First-principles data

When Y3AuO (Pnma, No. 62) (temperature: 300) is calculated with Boltzmann equation in the hybrid HSE06, the mean ratio of phonon linewidth to phonon frequency at 300 K from the Boltzmann equation with HSE06 force constants is 1.75 % and the proportion of lattice thermal conductivity due to interband phonon tunnelling at 300 K (Boltzmann transport, HSE06) is 7.31 %.
We ran hybrid DFT (HSE06) on the (110) surface of HfPd2Ag (P4/mmm) (9.6 Å film) (remark: doubtful: it includes the strain energy of another functional's geometry) and found that its surface energy per unit area is 1.4 J/m^2.